{"compound": "Cu2HgSiTe3S", "space_group": "Cm", "system": "N on S's site", "method": "hybrid DFT (HSE06)", "(0/-) level relative to the valence band maximum [eV]": 0.02, "(0/-) level's depth below the conduction band minimum [eV]": 0.77}
{"compound": "ScIn(BO3)2", "space_group": "R-3", "system": "Sn-on-In substitution", "method": "hybrid DFT (HSE06)", "(+/-) level relative to the valence band maximum [eV]": 4.22, "(+/-) level's depth below the conduction band minimum [eV]": 1.76}
{"compound": "Sr3Si2As4", "space_group": "C2/c", "system": "Se-on-As substitution, Wyck. 8f, x/a = 0.24, y/b = 0.43, z/c = 0.25", "method": "hybrid DFT (HSE06)", "(+/0) level relative to the valence band maximum [eV]": 1.47, "(+/0) level's depth below the conduction band minimum [eV]": 0.03}
{"compound": "Si", "system": "Ta in an interstitial position", "measured": "Si (Fd-3m): defect level above the valence band = 0.24 eV (for Ta, double donor, interstitial), defect level below the conduction band = 0.58 eV (for Ta, donor, probably interstitial), defect level below the conduction band = 0.58 eV (for Ta, donor, interstitial), defect level below the conduction band = 0.22 eV (for Ta, acceptor, interstitial), defect level below the conduction band = 0.22 eV (for Ta, acceptor, probably interstitial)", "method": "r²SCAN with HSE06 band edges", "(2+/+) level relative to the valence band maximum [eV]": 0.26, "(2+/+) level's depth below the conduction band minimum [eV]": 0.88, "(+/0) level relative to the valence band maximum [eV]": 0.63, "(+/0) level's depth below the conduction band minimum [eV]": 0.51, "(0/-) level relative to the valence band maximum [eV]": 1.02, "(0/-) level's depth below the conduction band minimum [eV]": 0.12}